DFT results

According to LDA+U, ordered Mg0.5Zn0.5O [R-3m] has an E − E(Pmmn) of 0.59 meV per atom.